Computed values

compound	space group	expt.	theory	result
Ba₂AuO₂Br	R3̄m	-	hybrid DFT (HSE06)	calculated band-gap energy 3.55 eV
FePSe	P2₁/c	density 6.2 g/cm³ (arsenopyrite type, 298 K, X-ray density)	DFT (r2SCAN)	E above hull 124 meV/atom; atomization energy per atom 3.79 eV atom⁻¹; ρ 6.36 g/cc